DFT-HSE06 predicts that interstitial H in chalcopyrite ZnSnP2 (I-42d) has a transition level (+/-) above Ev of 1.20 eV and a transition level (+/-) below Ec of 0.47 eV.

DFT-r2SCAN gives TiRuIrGa (F-43m, cubic) a single-crystal elastic constant C11 of 421 GPa, a single-crystal elastic constant C12 of 163 GPa and a single-crystal elastic constant C44 of 138 GPa.

DFT-r2SCAN gives beryllium selenate (I-4, tetragonal) (temperature: 300) a largest eigenvalue of κ_lat (r2SCAN, phonon BTE, T = 300 K) of 19.09 W/m·K, an isotope-pure κph at T = 300 K, averaged over directions (BTE, r2SCAN) of 17.82 W/m·K, a four-phonon contribution to the total scattering rate of heat-carrying phonons at 300 K (BTE, r2SCAN) of 20.9 %, a cutoff MFP giving half of the total lattice thermal conductivity at 300 K by the BTE with the r2SCAN meta-GGA of 37.2 nm, a κph,a (300 K, r2SCAN BTE) of 19.09 W/m·K and a lattice contribution to the thermal conductivity along b at 300 K (Boltzmann transport, r2SCAN meta-GGA) of 19.09 W/m·K.

SevenNet-l3i5 (machine-learned potential) predicts that GdAuZn2Ga (I-4m2) has a mean atomic volume of 19 A^3/atom.

r²SCAN+rVV10 predicts that Sr2CaIn2Bi4 (C2/m, monoclinic) has a G of 10.5 GPa, a Young's modulus of elasticity of 27.9 GPa, a Poisson's ratio of 0.33, a crystal density of 7.19 g/cm3, an incompressibility K of 22.8 GPa and a universal anisotropy index A^U of 5.0.

DFT-r2SCAN predicts that V2RhPd (P4/mmm, tetragonal) has a largest on-site spin moment (sphere-integrated) of 0.97 μ_B.

DFT-r2SCAN gives Ba3YRhO6 (R-3c, rhombohedral) a single-crystal elastic constant C11 of 173 GPa, a single-crystal elastic constant C12 of 77.2 GPa, a single-crystal elastic constant C13 of 63.4 GPa, a single-crystal elastic constant C33 of 236 GPa, a single-crystal elastic constant C44 of 52.5 GPa and a single-crystal elastic constant C14 of 6.0 GPa.

AM05 gives Pd4PtSe (C2/m, monoclinic) (remark: doubtful: it includes the strain energy of another functional's geometry) a formation energy of -0.1 eV atom⁻¹.

DFT-r2SCAN predicts that Pt_Au at the Au(001)/InP(001) interface (incorporated dose: 1.43x10^14 at/cm2) (remark: an idealized interface; this method failed its lab check on Si and Ge) has a segregation energy from bulk Au of -0.19 eV and a dopant-induced shift of the electron Schottky barrier of 0.05 eV.

r²SCAN+rVV10 predicts that a (0001) slab of SnTaS2 (R-3m, rhombohedral) has a surface energy γ of 0.2 J m⁻².

DFT-HSE06 predicts that lead sesquioxide (P2_1/c, monoclinic) has a calculated bandgap of 2.1 eV.

DFT-r2SCAN predicts that the 193Ir Mössbauer spectrum of La2Rh3IrSi4 (P-4m2) has an Ir Mössbauer shift δ (w.r.t. Ir metal) of 0.19 mm/s.

SevenNet-l3i5+D3(BJ) (machine-learned potential) predicts that Pb2ZrSnO6 (Pmm2, orthorhombic) ((001) in-plane biaxial strain of +1%) has a mean atomic volume of 15 A^3/atom.

r²SCAN+rVV10 predicts that the 121Sb Mössbauer spectrum of VSbSe4 (C2/m) has an isomer shift (IS) at the Sb site relative to InSb of -0.80 mm/s, an antimony nuclear quadrupole coupling e²Qq of -0.96 mm/s, an EFG Vzz (Sb) of 2.19 ×10²¹ V/m² and an asymmetry parameter η of the Sb EFG tensor of 0.96.

r²SCAN+U predicts that ZnNiP2O7 (P-1, triclinic) has a hole mass mh at 12 degrees from [110] of 14 m₀ and a hole mass mh at 13 degrees from [01−1] of 41 m₀.

DFT-r2SCAN predicts that Mg2Ag9Sn (P4/mmm, tetragonal) has a density of states at the Fermi energy of 0.24 per eV per atom.

DFT-r2SCAN predicts that Gd4Al4O11 (P1, triclinic) has a density-of-states mass of conduction electrons of 28 m₀, an effective conduction band density of states (300 K) of 3.7e+21 cm⁻³, a separation between the lowest conduction band and the next one of the same spin of 0.01 eV, an effective mass (holes) of 1.0 m₀, a hole density-of-states effective mass of 1.5 m₀ and a NV (300 K) of 4.5e+19 cm⁻³.

DFT-r2SCAN predicts that HfTa2N (P4/nmm, tetragonal) has a crystal density of 15.23 g/cm3, an energy relative to the most stable decomposition products of 54 meV per atom, a cohesive energy Ec of 7.68 eV atom⁻¹ and an electronic density of states at the Fermi level N(EF) of 0.58 per eV per atom.

r²SCAN with HSE06 band edges gives Er on Ga's site in wurtzite GaN (P63mc) (in the growth that favours it most) a formation energy E_f of the defect with charge 0 for a Fermi level at the top of the valence band of 1.56 eV.

DFT-r2SCAN gives LaAu2In (P63/mmc) a G of 27.7 GPa, a Young's modulus of elasticity of 75.2 GPa, a Poisson's ratio of 0.36, a crystal density of 11.3 g/cm3, an incompressibility K of 86.6 GPa and a universal anisotropy index A^U of 0.01.

HSE06 + spin-orbit coupling gives conduction electrons in K4Na2TeO6 (P2_1/c, monoclinic) a Seebeck coefficient S at T = 900 K and doping concentration 1e+18 cm⁻³ of -532 uV/K, a Seebeck coefficient S at T = 900 K and doping concentration 1e+19 cm⁻³ of -336 uV/K and a Seebeck coefficient S at T = 900 K and doping concentration 1e+20 cm⁻³ of -155 uV/K.

r²SCAN+rVV10 with HSE06 band edges gives La-site Fe (Fe_La) in SrLaAgSe2S (Cmcm, orthorhombic) an unpaired-spin count for q = +1 of 4, an unpaired-spin count for q = 0 of 5, an unpaired-spin count for q = -1 of 4 and an unpaired-spin count for q = -2 of 3.

r²SCAN+rVV10 gives Cs3Rb3CaCl8 (R-3m) an absolute value of eQV_zz/h at the rubidium nucleus of 10.7 MHz, a highest NQR transition frequency for Rb of 5.60 MHz, an EFG Vzz (Ca) of 0.192 ×10²¹ V/m², an asymmetry parameter η of the Ca EFG tensor of 0.00, an absolute value of eQV_zz/h at the calcium nucleus of 0.190 MHz and a highest NQR transition frequency for Ca of 0.041 MHz.

DFT-PBEsol gives rock-salt CsF (Fm-3m) (+2.25% biaxial strain in the (001) plane) a lowest zone-center optical phonon frequency (negative if imaginary) of 87.56 cm-1.

DFT-r2SCAN predicts that La2Pt4Zn3Ge (P-4m2, tetragonal) has a CIELAB lightness L* of 77, an a* coordinate in CIELAB color space of 1, a b* value of 4 and a colour coordinate C* (CIELAB) of 4.

DFT-r2SCAN predicts that MnFe2B2 (Cmmm, orthorhombic) has an energy of the FM state above the lowest magnetic order (collinear or noncollinear) of 0.0 meV per magnetic atom.

DFT-HSE06 predicts that KAg3O2 (Ibam, orthorhombic) has a calculated smallest direct gap of 1.75 eV and a calculated E_gap with SO coupling of 1.74 eV.

DFT-r2SCAN gives a (0001) slab of La5Y3O12 (P3m1, trigonal) a surface energy γ of 0.9 J m⁻².

DFT-HSE06 gives PbNiUO6 (P312, trigonal) a calculated bandgap of 2.4 eV.

DFT-r2SCAN gives Au3SnP7 (P2_1/m, monoclinic) (T/K = 600) a lattice thermal conductivity along the a axis within a single 100 nm grain of 0.55 W/m·K, a lattice contribution to the thermal conductivity along b within one grain of size 100 nm of 0.64 W/m·K and a lattice thermal conductivity along the c axis within a single 100 nm grain of 0.56 W/m·K.

r²SCAN+rVV10 gives C2/m NbAs2(20-1) on top of Fm-3m TiN(100) a work of separation W_sep of 1.39 J m⁻², a shortest distance across the interface of 2.71 Å and a contact potential difference Φ(NbAs2) − Φ(TiN) of 2.40 eV.

DFT-r2SCAN predicts that a (011) slab of TiMoN2 (Pmmn, orthorhombic) (Ti termination above 2 N) has a tensile surface stress τ averaged over in-plane directions of 4.2 N/m.